formula, space group, functional, cell volume [Å³], number of atoms in the cell
SnTiWTe₆, Cm, PET-OMat-S (machine-learned potential), 524.7, 18